First-principles data

r2SCAN+U+rVV10 run on FeF4 (space group P21/c, no. 14), for T = 300 K finished: phonon thermal conductivity (κph) = 2.8 W/(m·K), phonon thermal conductivity of the isotopically pure crystal = 2.8 W/(m·K), lattice thermal conductivity at a grain size of 100 nm = 2.5 W/(m·K), thermal diffusivity of the lattice = 1.0 mm²/s, isochoric volumetric heat capacity = 2.82 MJ/(m³ K), specific-heat-weighted anharmonic phonon linewidth in percent of frequency = 4.2
r²SCAN run on HfNb3C2As2 (space group P3m1) finished: unscreened Drude plasma frequency ħω_p = 3.92 eV, lowest unscreened intraband plasma energy over electric-field directions = 3.86 eV, first (lowest) plasmon energy = 21.48 eV, quasi-static Q_LSPR (−ε1/ε2) at 633 nm = 0.01, solar absorptance of an opaque sample = 45 %, daylight transmission at 10 nm thickness = 25 %
r2SCAN with independent particles and HSE06's gap run on CuNbMo2Se6 (space group Cmc21, no. 36), gap: HSE06, wavelength: 248, thickness: 500 finished: spread of the absorption onset energy E_onset between polarisations = 0.61 eV, α at λ = 248 nm = 96.41 per μm, maximum theoretical power conversion efficiency (PCE) of a solar absorber layer 500 nm thick = 24.2 %, ε∞ (IPA) = 13.00
r2SCAN+rVV10 run on Cs7Fe4S8 (space group Cc, no. 9) finished: DOS effective mass md* of the conduction band = 13 m₀, conduction-band effective DOS at room temperature = 1.1e+21 per cm³, E(next same-spin CB) − E(lowest CB) = 0.00 eV, E_CBM(opposite spin) − E_CBM = 0.51 eV, hole DOS effective mass = 13 m₀, valence-band effective DOS at room temperature = 1.2e+21 per cm³
GGA-PBEsol run on Hf2RuPdAs2 (space group I-42d, no. 122) finished: volume = 18.3 A^3/atom
r2SCAN+rVV10 run on half-Heusler LaPtBi finished: C_abs/V of a small sphere in water (400–700 nm) = 16 μm²/μm³, C_abs/V of a small sphere in water (700–1350 nm) = 2.0 μm²/μm³
HSE run on andradite (Ca3Fe2Si3O12) finished: computed direct band gap = 3.97 eV
r²SCAN run on Hf3Hg2B5 (space group P-3m1) finished: volumetric mass density = 12.83 g/cm³, crystal binding energy relative to isolated atoms = 5.89 eV per atom, DOS(EF) = 0.191 per eV per atom
HSE run on BaSr2MgAs2O (space group I4mm, no. 107) finished: volumetric mass density = 4.470 g/cm³, mean NN distance = 2.533 angstrom, lattice constant a = 4.908 angstrom, c lattice constant = 15.51 angstrom, average As-site bond length (first coordination sphere) = 3.407 angstrom
r²SCAN run on amorphous Fe65B29P6 (remark: a learned potential made the glass) finished: specific heat capacity in the harmonic approximation at 100 K = 0.229 kJ/(kg K), specific heat capacity in the harmonic approximation at 150 K = 0.340 kJ/(kg K), specific heat capacity in the harmonic approximation at 200 K = 0.413 kJ/(kg K), specific heat capacity in the harmonic approximation at 250 K = 0.462 kJ/(kg K), specific heat capacity in the harmonic approximation at room temperature = 0.495 kJ/(kg K), specific heat capacity in the harmonic approximation at 400 K = 0.536 kJ/(kg K)
r2SCAN+rVV10 run on Ba2BiInSe5 (space group Cmc21, no. 36) finished: energy above the convex hull = 0.0 meV atom⁻¹, crystal binding energy relative to isolated atoms = 4.03 eV per atom, volumetric mass density = 6.04 g/cm³, formation energy with SOC = -1.423 eV per atom; vs experimental value: density = 6.049 g/cm³ (single crystal, 293 K, X-ray density, single-crystal X-ray diffraction)
r2SCAN + spin-orbit coupling run on Zr3Fe (space group Immm, no. 71) finished: magnetocrystalline anisotropy constant = 0.21 MJ/m³, magnetocrystalline energy = 0.11 meV per magnetic atom
r²SCAN run on Ti(PO4)F (space group C2/c) finished: high-frequency dielectric constant ε∞ = 3.77, ionic permittivity = 12.6, refractive index n = 1.94, linear birefringence = 0.203, sub-bandgap reflectance = 0.103, electronic polarizability volume = 9.61 Å³ per formula unit
r²SCAN run on Ga(SO4)F (space group C2/c, no. 15) finished: highest phonon frequency ω_max = 1270 1/cm, frequency of the highest longitudinal optical (LO) mode at the Γ point = 1270 1/cm, average phonon wavenumber = 489 1/cm, Debye temperature from the mean phonon frequency = 938 K, maximum phonon gap = 391 1/cm, phonon zero-point energy EZP = 90.9 meV atom⁻¹
DFT-LDA run on BaCaSn6 (space group P4/mmm) finished: volume = 26.6 A^3/atom
PET-MAD-S 1.6+D3(BJ) (machine-learned potential) run on Cs2Rb2OAt2 (space group I4/mmm, no. 139) finished: Voigt–Reuss–Hill shear modulus = 5.94 GPa, Hill-averaged Young's modulus = 14.90 GPa, second-order elastic constant C11 = 16.63 GPa, second-order elastic constant C12 = 6.85 GPa, second-order elastic constant C13 = 5.40 GPa, second-order elastic constant C33 = 22.89 GPa
r2SCAN+D3(BJ)+SOC run on CuAlTe2 (space group Pm, no. 6), 2D form, 3L finished: cleavage energy Ecl = 0.35 J/m^2
r2SCAN+rVV10 with HSE06 band edges run on Cmcm La3TaO7(110) on R-3m YOF(0001) finished: valence band step from YOF to La3TaO7 = 1.47 eV, conduction band step from YOF to La3TaO7 = -0.26 eV
r²SCAN run on Ta3MoCr8 (space group P3m1, no. 156) finished: Ta 5d orbital occupancy per atom = 3.9, band center ε_5d − EF of occupied Ta states = -2.52 eV, Mo 4d orbital occupancy per atom = 5.2, band center ε_4d − EF of occupied Mo states = -2.60 eV, Cr 3d orbital occupancy per atom = 5.2, band center ε_3d − EF of occupied Cr states = -2.17 eV
MS2 run on RuGe3O8 (space group Immm) finished: hole effective mass (harmonic mean over directions) = 2.057 m₀, highest spin moment of any atom = 1.436 μB
r2SCAN+rVV10 run on Sc4Bi2SbSe (space group P2/m, no. 10) finished: ΔEf = -1.15 eV per atom
GGA-PBEsol run on CuZnScSe3 (space group Cm) finished: lowest optical-branch frequency at the BZ center (negative for an imaginary mode) = 39.01 1/cm
r2SCAN+rVV10 run on Pr3NbO4Cl6 (space group P63/m) finished: volumetric mass density = 4.72 g/cm³, ΔE vs. competing phases = 5 meV atom⁻¹
HSE run on Ba2TiO4 (space group P21/c, no. 14), F_O, 4e (0.28, 0.01, 0.57) (remark: further charges may be stable) finished: ZPL (h⁺ capture at q = 0) = 4.50 eV, reorganization energy for hole capture by the q = 0 defect = 1.51 eV, avg. phonon energy (h⁺ capture at q = 0) = 59 meV, HR factor S, lower limit (h⁺ capture, charge state 0) = 25.7, classical activation barrier to radiationless hole capture at a centre of charge 0 = 1.47 eV, vertical emission energy for radiative hole capture by the 0 state = 2.99 eV